1. Tb2SnTe in I41/amd: DFT-r2SCAN volume of the conventional unit cell (16 atoms) 481.0 Å³
2. C4 Nb4 Sr1 in I4/m, #87: DFT-r2SCAN volume of the conventional unit cell 259.6 Å³, number of formula units Z 2, volume per atom 14.42 Å³
3. V3FeN in Cmcm: SG4 volume of the conventional unit cell 215.5 Å³, number of atoms in the cell 20, volume per atom 10.78 Å³
4. Sr6Ag3Te8 in R-3m: DFT-r2SCAN volume of the conventional unit cell (hexagonal axes) 4103 Å³, number of atoms in the cell 102
5. CdI2-type GeS<sub>2</sub>: PET-MAD-S 1.6+D3(BJ) (machine-learned potential) volume of the conventional unit cell 58.85 Å³, number of atoms in the cell 3, volume per atom 19.62 Å³
6. GaAl2BC3 in P63/mmc: r²SCAN+rVV10 volume of the conventional unit cell (14 atoms) 161.8 Å³
7. Bi2 Cr1 Cs1 Sb1 in Pm, #6: DFT-r2SCAN volume of the conventional unit cell 570.1 Å³, number of formula units Z 3
8. lithiowodginite (LiTa<sub>3</sub>O<sub>8</sub>): DFT-PBEsol volume of the conventional unit cell 548.4 Å³, number of formula units Z 4
9. C1 Si2 in C2/m, #12: non-SCC DFTB (tight binding) volume of the conventional unit cell 183.9 Å³, number of formula units Z 4
10. S8 Se2 Sn4 Zr1 in P3m1, #156: PBE+D3(BJ) volume of the conventional unit cell 344.7 Å³, number of atoms in the cell 15, volume per atom 22.98 Å³
11. Li1 Mg10 Pb1 in P-62m, #189: PET-OMat-S (machine-learned potential) volume of the conventional unit cell (Z = 1) 276.8 Å³
12. Fe15 Pt40 Ru1 in P1, #1: DFT-r2SCAN volume of the conventional unit cell (56 atoms) 822.6 Å³
13. Sn3WO6 in R3: DFT-r2SCAN volume of the conventional unit cell (hexagonal axes) 970.2 Å³, number of formula units Z 6
14. As1 Ga3 S2 in Immm, #71: DFT-r2SCAN volume of the conventional unit cell (Z = 2) 216.9 Å³, volume per atom 18.07 Å³
15. In1 La1 Y2 in P4/mmm, #123: DFT (LDA) volume of the conventional unit cell 111.2 Å³, number of formula units Z 1, volume per atom 27.79 Å³
16. WC-type NbN: DFT-PBE volume of the conventional unit cell 21.89 Å³, number of atoms in the cell 2
17. K1 Na2 P1 in Pmmn, #59: DFT-PBEsol volume of the conventional unit cell 220.3 Å³, number of atoms in the cell 8
18. Ba3 Hf1 O9 Re2 in Cmmm, #65: DFT-r2SCAN volume of the conventional unit cell 409.2 Å³, number of atoms in the cell 30
19. Ir1 N2 Rh1 Sr2 in Pmmm, #47: vdW-DF volume of the conventional unit cell 116.2 Å³, number of formula units Z 1
20. Fe1 Sc2 Sn2 Tl4 in I4/mmm, #139: TM (remark: doubtful: the cell isn't fully relaxed) volume of the conventional unit cell (Z = 2) 419.0 Å³
21. ordered Zr<sub>0.75</sub>Ti<sub>0.25</sub>SSe in Cm, #8: rVV10 volume of the conventional unit cell (24 atoms) 576.4 Å³
22. Ga2Al4O9 in P-3c1: DFT-r2SCAN volume of the conventional unit cell 266.4 Å³, number of formula units Z 2, volume per atom 8.880 Å³
23. ordered PbHf<sub>0.5</sub>Zr<sub>0.5</sub>O<sub>3</sub> in P4/mmm, #123: DFT-PBEsol volume of the conventional unit cell (10 atoms) 140.4 Å³
24. ordered LiTa<sub>0.5</sub>Nb<sub>0.5</sub>Se<sub>3</sub> in R3, #146: SevenNet-0 (machine-learned potential) volume of the conventional unit cell (hexagonal axes) 689.7 Å³, number of atoms in the cell 30
25. Fe4PdPtNi10 in P2/m: MACE-MPA-0 (machine-learned potential) volume of the conventional unit cell (16 atoms) 189.3 Å³
26. Ca4 O3 S1 in Pm-3m, #221: DFT-PBEsol volume of the conventional unit cell 129.5 Å³, number of atoms in the cell 8, volume per atom 16.19 Å³
27. Li4MnZr2Cl12 in Cmmm: r²SCAN+rVV10 volume of the conventional unit cell 808.6 Å³, number of formula units Z 2
28. Fe1 S4 Y2 in Cm, #8: r²SCAN+rVV10 volume of the conventional unit cell (Z = 16) 2367 Å³
29. AgBiF4 in I41/amd: r²SCAN+SOC volume of the conventional unit cell (Z = 4) 363.3 Å³
30. AuSiP2 in P-4m2: revTPSS volume of the conventional unit cell 77.11 Å³, number of atoms in the cell 4, volume per atom 19.28 Å³
31. Be4 Ga1 Re1 in F-43m, #216: DFT-PBE volume of the conventional unit cell 240.0 Å³, number of formula units Z 4
32. As1 B1 In1 P1 in P3m1, #156: DFT-PBE volume of the conventional unit cell 223.0 Å³, number of atoms in the cell 12